Calculated properties

Formula; Symmetry; Case; Functional; Remark; Result
Ba2PdGe6; P-3m1, #164; -; r²SCAN; -; "4p-projected electron count per Ge site in the occupied bands 2.9; occupied Ge 4p band center relative to the Fermi level -2.89 eV"
LaAuZn11; C2/m, #12; -; r²SCAN; -; "elastic stiffness constant C11 143 GPa; elastic stiffness constant C12 63.2 GPa; elastic stiffness constant C13 65.8 GPa; elastic stiffness constant C22 153 GPa; elastic stiffness constant C23 63.4 GPa; elastic stiffness constant C33 154 GPa"
SrBi2S4; Cmcm, #63; -; r²SCAN+rVV10; -; m_e* 0.28 m_0
WMnPt14; P4/mmm, #123; -; r²SCAN; -; DOS(E_F) 0.98 per eV per atom
Y3VO6; Cmc21, #36; at 300 kelvin; r²SCAN+U; -; "single-grain lattice thermal conductivity κ_l (a axis, 100 nm grain) 2.9 W m⁻¹ K⁻¹; intragranular κ_lat along the b axis (grain size 100 nm) 2.8 W m⁻¹ K⁻¹; grain-interior phonon thermal conductivity parallel to c at 100 nm grain size 4.0 W m⁻¹ K⁻¹"
cubic BaF2(111) deposited on orthorhombic Ag3AsS4(010); -; -; r²SCAN+rVV10 with HSE06 band edges; -; "barrier height for holes going from BaF2 to Ag3AsS4 -3.15 eV; barrier height for electrons going from Ag3AsS4 to BaF2 4.10 eV"
SrMg2S3; P-3m1, #164; -; HSE; -; calculated electronic band gap 3.51 eV
Ba4Zn4N; I4/mmm; -; r²SCAN; -; "principal EFG component V_zz at the Ba site -11.5 ×10²¹ V/m²; quadrupole asymmetry parameter for barium 0.48; Ba quadrupolar coupling magnitude 65.7 MHz; maximum barium nuclear quadrupole resonance (NQR) frequency 34.1 MHz; principal EFG component V_zz at the N site 1.93 ×10²¹ V/m²; quadrupole asymmetry parameter for nitrogen 0.00"
Ba4NS; C2/m; -; r²SCAN+rVV10; elastically unstable; "elastic stiffness constant C44 13.7 GPa; elastic stiffness constant C55 2.8 GPa; elastic stiffness constant C66 -0.4 GPa; elastic stiffness constant C15 4.7 GPa; elastic stiffness constant C25 -0.8 GPa; elastic stiffness constant C35 -5.0 GPa"
ScPtGaSi; Amm2, #38; -; r²SCAN; -; "real relative permittivity (n² − k²) at 633 nm 4.5; ε_2 at 633 nm 26"
ErNiO3; P21/c; -; r²SCAN+U; -; "B/G 2.18; longitudinal speed of sound 6.07 km s⁻¹; speed of sound (transverse waves) 3.24 km s⁻¹; average sound velocity 3.62 km s⁻¹; Debye characteristic temperature 494 K; amorphous limit of the lattice thermal conductivity 1.5 W m⁻¹ K⁻¹"
K2NiF4-type Ca2SiO4; -; Si self-interstitial (Si_i); HSE; -; "(4+/0) defect level above the top of the valence band 3.58 eV; (4+/0) defect level below the bottom of the conduction band 2.55 eV; (0/−) defect level above the top of the valence band 3.87 eV; (0/−) defect level below the bottom of the conduction band 2.26 eV; (−/2−) defect level above the top of the valence band 4.70 eV; (−/2−) defect level below the bottom of the conduction band 1.43 eV"